Calculated properties

Q: What does r2SCAN+rVV10 give for trigonal SrCl2·6H2O in P321, no. 150?
A: The vibrational free energy (50 K) is 197 meV/atom, the vibrational free energy (100 K) is 196 meV/atom, the vibrational free energy (200 K) is 187 meV/atom, the vibrational free energy (298 K) is 173 meV/atom, the vibrational free energy (600 K) is 103 meV/atom and the vibrational free energy (1000 K) is -33 meV/atom.